DFT results

At the r2SCAN level, AlBiBa2O6 (R-3m, No. 166) shows a ΔE_hull of 54 meV per atom, a cohesive energy of 5.12 eV/atom, a D_calc of 7.08 g/cm³ and an energy of formation including the spin-orbit interaction of -2.375 eV/atom.
According to r²SCAN + spin-orbit coupling, MoCo2Si (P4/mmm, No. 123) has a m_L(Mo) with spins along the c direction of -0.003 Bohr magnetons, a local orbital moment on Co for spin quantisation along the a axis of 0.019 Bohr magnetons and a local orbital moment on Mo for spin quantisation along the a axis of -0.006 Bohr magnetons.
According to r²SCAN+rVV10, Bi2YLa3 (P-4m2, No. 115) has a saturation magnetic polarisation J_s of 0.017 T and a spin polarisation P(E_F) of -13 %.
According to r2SCAN, RuMg2La2 (C2/c, No. 15) has a La 5d PDOS at E_F (states/eV/La atom) of 1.19, a La 4f PDOS at E_F (states/eV/La atom) of 0.11 and a Ru 4d PDOS at E_F (states/eV/Ru atom) of 0.61.
According to r²SCAN with HSE06 band edges, a sulfur-on-nitrogen substitution (SN) in TaSr2N3 (Cmc2_1, No. 36) (Wyckoff position 8b at (0.14, 0.2, 0.53)) (remark: further charges may be stable) has a no. of unpaired e⁻ (charge +1) of 0.00 and a no. of unpaired e⁻ (charge 0) of 1.
At the r²SCAN+U+rVV10 level, TlMn2InBr8 (C2/m) shows a m*_DOS (electrons) of 3.6 m_e, a conduction-band effective DOS at 300 K of 1.7e+20 per cm³, an energy difference from the first conduction band to the next with the same spin of 0.23 eV, a hole effective mass m_p* of 4.0 m_e, a hole DOS mass m_dh of 7.5 m_e and a valence band effective density of states N_v at 300 K of 5.1e+20 per cm³.
According to r2SCAN, LaPN2 (C2/c, No. 15) (absolute temperature 600 K) has a cubic anharmonicity of the forces at classical thermal amplitudes as a percentage of the harmonic term of 25, a percent of heat-carrying phonon scattering due to four-phonon processes of 33 and a coherences' conductivity κ_C as a percentage of total lattice thermal conductivity of 13.
At the r2SCAN level, Zr2ScYN4 (Imma, No. 74) shows an yttrium electric field gradient (V_zz) of 1.57 ×10²¹ V/m², an asymmetry parameter of the electric field gradient at Y of 0.30, a scandium electric field gradient (V_zz) of -0.34 ×10²¹ V/m², an asymmetry parameter of the electric field gradient at Sc of 0.75, a magnitude of e²qQ/h at the Sc site of 1.82 MHz and a highest nuclear quadrupole resonance frequency of scandium of 0.366 MHz.
At the HSE06 level, the (110) face of SnP2N4 (Cmm2, No. 35) (top layer a half layer of Sn2N4, then 2 P, from the bulk band edges) shows a CBM depth below vacuum of 2.3 eV.
According to HSE06+D3(BJ), C28H12F4N4O2S2 (P-1, No. 2) (remark: doubtful) has an effective mass of electrons of 1.84 m_e.
At the r²SCAN+rVV10 level, ZnSnSbP (Cc) (at 300 K) shows a lattice contribution to the thermal conductivity along a within one grain of size 100 nm of 5.7 W/m·K, a grain-interior phonon thermal conductivity parallel to b at 100 nm grain size of 5.6 W/m·K and a grain-interior phonon thermal conductivity parallel to c at 100 nm grain size of 5.4 W/m·K.
According to r²SCAN+U, FeRbCsF6 (I-4m2, No. 119) has a cesium electric field gradient (V_zz) of -0.144 ×10²¹ V/m², an asymmetry parameter of the electric field gradient at Cs of 0.00, a magnitude of e²qQ/h at the Cs site of 0.012 MHz, a highest nuclear quadrupole resonance frequency of cesium of 0.003 MHz, a rubidium electric field gradient (V_zz) of -0.24 ×10²¹ V/m² and an asymmetry parameter of the electric field gradient at Rb of 0.00.
At the r2SCAN level, GaPdTeO6 (C2/c, No. 15) (absolute temperature 600 K) shows a phonon frequency below which 50% of the heat is carried of 78 cm-1 and a phonon frequency below which 90% of the heat is carried of 193 cm-1.
At the BLYP level, InZr3 (P6_3/mmc, No. 194) (same cell size and shape as Ti3In) shows a DOS near E_F (about ±0.2 eV) of 0.797 states/eV per atom.
According to r²SCAN+U, RbKPuBr6 (Cc) has a local magnetic moment on Pu of 4.03 Bohr magnetons.
According to r2SCAN, Y2TiCo2 (Immm) has an E_form of -0.1 eV/atom.
According to r2SCAN, kappa-phase Mo4Zr9B has a Zr 4d PDOS at E_F (states/eV/Zr atom) of 0.63, a Mo 4d PDOS at E_F (states/eV/Mo atom) of 0.65 and a B 2p PDOS at E_F (states/eV/B atom) of 0.35.
According to RPA+ on HSE06's orbitals, carbon interstitial migration in zinc-blende ZnSe (neutral charge state, unpaired electrons: 2) (remark: If the spin changes on the way, to 0 unpaired electrons, the barrier in r2SCAN could be as low as 0.99 eV; If the spin changes on the way, to 0 unpaired electrons, the barrier in HSE06 could be as low as 0.88 eV; In r2SCAN, in the smaller cell, this record's own spin lies at only 0.86 eV at the highest saddle of the path with 0 unpaired electrons; this method missed its lab check) has a ΔE_m for three-dimensional migration of 1.32 eV.
At the r2SCAN level, HfPd5Sb (P4/mmm) shows a shear modulus of elasticity of 50.4 GPa, a Young's modulus (Y) of 136 GPa, a Poisson coefficient of 0.35, a D_calc of 11.4 g/cm³, a K of 155 GPa and an A^U of 0.58.
At the r2SCAN level, Ni8LaCa3 (R3m, No. 160) shows a saturation magnetic polarisation J_s of 0.049 T and a spin polarisation P(E_F) of -14 %.
At the r2SCAN level, Co9TaSc2 (R-3m, No. 166) shows a scandium electric field gradient (V_zz) of 0.36 ×10²¹ V/m², an asymmetry parameter of the electric field gradient at Sc of 0.00, a magnitude of e²qQ/h at the Sc site of 1.93 MHz, a highest nuclear quadrupole resonance frequency of scandium of 0.413 MHz, a tantalum electric field gradient (V_zz) of 23.2 ×10²¹ V/m² and an asymmetry parameter of the electric field gradient at Ta of 0.00.
At the HSE06 level, KBa2RhH8 (P-3m1) shows a calculated band gap of 2.7 eV.
According to r2SCAN, Ba2Mg2Zn (C2/c) has a volume per atom of 35 Å3/atom.
At the r²SCAN with HSE06 band edges level, a strontium vacancy defect (VSr) in strontianite (strontium carbonate) (remark: further charges may be stable) shows a 0–0 transition energy for electron capture starting from charge state -1 of 4.08 eV, a structural relaxation energy after a defect of charge -1 captures an electron of 1.36 eV, an average phonon energy ⟨ħω⟩ for electron trapping at a defect of charge -1 of 77 meV, a Huang–Rhys factor S (lower bound, electron capture, q = -1) of 17.7, a classical barrier for nonradiative electron capture in the -1 charge state of 1.36 eV and a PL peak position for radiative electron capture by the -1 charge state of 2.72 eV.